Calculated properties

At the r²SCAN+U+rVV10 level, Ag2CoCl4 (I-42m) shows a field gradient Vzz (Ag) of 6.06 ×10²¹ V/m², a field gradient's asymmetry (Ag) of 0.00, a field gradient Vzz (Co) of 8.78 ×10²¹ V/m², a field gradient's asymmetry (Co) of 0.00, a quadrupole coupling size (Co) of 89.2 MHz and a highest NQR line (Co) of 19.1 MHz. According to r²SCAN, V4Mo3Ir (#123) has a field gradient Vzz (V) of 0.24 ×10²¹ V/m², a field gradient's asymmetry (V) of 0.72, a quadrupole coupling size (V) of 0.299 MHz and a highest NQR line (V) of 0.061 MHz. At the r²SCAN level, CaFe6As4 (#187) shows a field gradient Vzz (Ca) of -1.75 ×10²¹ V/m², a field gradient's asymmetry (Ca) of 0.07, a quadrupole coupling size (Ca) of 1.73 MHz and a highest NQR line (Ca) of 0.370 MHz. According to r²SCAN, Zr4Ga3 (P6/mmm) has a field gradient Vzz (Ga) of -7.41 ×10²¹ V/m², a field gradient's asymmetry (Ga) of 0.79, a quadrupole coupling size (Ga) of 30.6 MHz and a highest NQR line (Ga) of 16.8 MHz. According to r²SCAN, La9InAl2 (#123) has a field gradient Vzz (In) of 1.56 ×10²¹ V/m², a field gradient's asymmetry (In) of 0.00, a quadrupole coupling size (In) of 29.1 MHz, a highest NQR line (In) of 4.84 MHz, a field gradient Vzz (Al) of -0.12 ×10²¹ V/m² and a field gradient's asymmetry (Al) of 0.00. At the r²SCAN+rVV10 level, BaSrMgRh (#160) shows a field gradient Vzz (Ba) of -2.15 ×10²¹ V/m², a field gradient's asymmetry (Ba) of 0.00, a quadrupole coupling size (Ba) of 12.3 MHz, a highest NQR line (Ba) of 6.14 MHz, a field gradient Vzz (Sr) of 0.84 ×10²¹ V/m² and a field gradient's asymmetry (Sr) of 0.00. At the r²SCAN level, BaSrGa2Si2 (#164) shows a field gradient Vzz (Ba) of -2.54 ×10²¹ V/m², a field gradient's asymmetry (Ba) of 0.00, a quadrupole coupling size (Ba) of 14.5 MHz, a highest NQR line (Ba) of 7.25 MHz, a field gradient Vzz (Sr) of 1.00 ×10²¹ V/m² and a field gradient's asymmetry (Sr) of 0.00. At the r²SCAN level, CdTaSbO6 (#163) shows a field gradient Vzz (Sb) of 2.89 ×10²¹ V/m², a field gradient's asymmetry (Sb) of 0.00, a quadrupole coupling size (Sb) of 37.9 MHz, a highest NQR line (Sb) of 11.4 MHz, a field gradient Vzz (O) of 6.43 ×10²¹ V/m² and a field gradient's asymmetry (O) of 0.76. According to r²SCAN, NbPt6Al (P4/mmm) has a field gradient Vzz (Nb) of 1.49 ×10²¹ V/m², a field gradient's asymmetry (Nb) of 0.00, a quadrupole coupling size (Nb) of 11.5 MHz, a highest NQR line (Nb) of 1.92 MHz, a field gradient Vzz (Al) of 0.10 ×10²¹ V/m² and a field gradient's asymmetry (Al) of 0.00. At the r²SCAN level, GdPdSb (P63mc) shows a field gradient Vzz (Gd) of 2.56 ×10²¹ V/m², a field gradient's asymmetry (Gd) of 0.00, a quadrupole coupling size (Gd) of 78.5 MHz, a highest NQR line (Gd) of 39.2 MHz, a field gradient Vzz (Pd) of 0.30 ×10²¹ V/m² and a field gradient's asymmetry (Pd) of 0.25. According to r²SCAN, Ba2Pd6ZnSn (#12) has a field gradient Vzz (Ba) of 1.56 ×10²¹ V/m², a field gradient's asymmetry (Ba) of 0.08, a quadrupole coupling size (Ba) of 8.90 MHz, a highest NQR line (Ba) of 4.45 MHz, a field gradient Vzz (Zn) of -9.80 ×10²¹ V/m² and a field gradient's asymmetry (Zn) of 0.18. According to r²SCAN, alpha-Cu2P2O7 (C2/c) has a field gradient Vzz (Cu) of -16.7 ×10²¹ V/m², a field gradient's asymmetry (Cu) of 0.34, a quadrupole coupling size (Cu) of 89.0 MHz, a highest NQR line (Cu) of 45.3 MHz, a field gradient Vzz (P) of 5.73 ×10²¹ V/m² and a field gradient's asymmetry (P) of 0.36.